KPrSiS4 (P21) was studied in r²SCAN+rVV10 and r²SCAN, where its conduction-band Fröhlich electron–phonon coupling constant equals 3.04, its electron polaron stabilization energy equals 87 meV, its electron polaron mass equals 2.3 m₀ and its effective longitudinal optical phonon frequency equals 28 meV.
Within r2SCAN, I2 Na4 O1 (I4/mmm, #139) is found to have a conduction-band Fröhlich electron–phonon coupling constant of 2.13, an electron polaron stabilization energy of 60 meV, an electron polaron mass of 0.44 m₀, a hole Fröhlich parameter αh of 7.84 and an effective longitudinal optical phonon frequency of 27 meV.
Within r²SCAN+rVV10 and r²SCAN, zinc-blende GaSb (F-43m) is found to have a conduction-band Fröhlich electron–phonon coupling constant of 0.016, an electron polaron stabilization energy of 0.47 meV, an electron polaron mass of 0.029 m₀, a hole Fröhlich parameter αh of 0.049, an E_bind of the hole polaron of 1.4 meV and a m_pol (holes) of 0.29 m₀.
Within r2SCAN, Cu2 Hf1 S1 Te2 (C2/m, #12) is found to have a conduction-band Fröhlich electron–phonon coupling constant of 0.501, an electron polaron stabilization energy of 11 meV, an electron polaron mass of 1.1 m₀, a hole Fröhlich parameter αh of 0.309, an E_bind of the hole polaron of 6.6 meV and a m_pol (holes) of 0.36 m₀.